GLLB-SC gives AlB3N4 in No. 215 a computed E_gap of 5.88 eV. r2SCAN+rVV10 predicts that AgGaSe2(110) with a Si3Ge(210) [diamond structure (310)] overlayer has a work of separation per unit area of 1.35 J m-2, a minimum atom–atom distance between film and substrate of 2.32 Å and an interface dipole barrier of 0.01 eV. PBEsol predicts that InGa6P7 in Imm2 (+1.6% biaxial strain in the (001) plane) has a lowest zone-centre optic mode frequency (negative when imaginary) of 59.08 1/cm, a mean high-frequency relative permittivity of 10.99 and a n∞ (orientational average) of 3.316. HSE06 gives Mo13Nb3 in No. 38 (under 5 GPa) a mean atomic volume of 15.5 Å³/atom. r2SCAN gives Co5Rh in Amm2 an orbital-resolved DOS at EF for Co 3d (eV⁻¹ per Co atom) of 0.70 and an orbital-resolved DOS at EF for Rh 4d (eV⁻¹ per Rh atom) of 0.50. r2SCAN with HSE06 band edges predicts that V(O) in Ag6O20Te4W3 in No. 15 (Wyckoff position 8f (0.21, 0.06, 0.34), chemical potentials set by the host's decomposition products) (remark: further charges may be stable) has an energy of defect formation with the Fermi level at the gap centre of 2.27 eV. r2SCAN gives BiGa2Mg5 in No. 140 a reflectance (λ = 450 nm) of 64 %, a reflectance (λ = 550 nm) of 64 %, a reflectance (λ = 633 nm) of 61 % and a reflectance (λ = 650 nm) of 61 %. GFN1-xTB (tight binding) gives NbSe4W in No. 10 a B0 of 48 GPa. r2SCAN predicts that Ge4HfY in No. 38 (remark: metallic, and in good metals electrons carry most of the heat) has a Pugh ratio (K/G) of 1.46, a speed of sound (longitudinal) of 4.86 km/s, a shear-wave speed cs of 2.91 km/s, an average speed of sound of 3.22 km/s, a Debye temperature θD of 356 K and a minimum lattice contribution to the thermal conductivity of 0.82 W/m-K. r2SCAN predicts that Ag2K in No. 194 has a position of the reflectivity dip of 730 nm and a R at the reflectance dip of 48 %. r2SCAN predicts that cubic perovskite strontium metasilicate (remark: without LO-TO splitting) has a top zone-centre optical mode of 633 1/cm. r2SCAN gives C4MoTi3 in No. 166 an E_f of -0.81 eV atom⁻¹.